Calculated properties

We ran derived from the RPA on the spins' coupling (on r2SCAN+U's orbitals) on In2MnNiO6 in P21/c, no. 14 (remark: too small to rank the orders) and found that its RPA stabilization energy of the lowest antiferro- or ferrimagnetic order over FM is -2.1 meV per magnetic atom.